{"compound": "quartz (silicon(IV) oxide)", "space_group": "P3_121, trigonal", "method": "LDA", "energy relative to the rutile structure [meV/atom]": -4.88}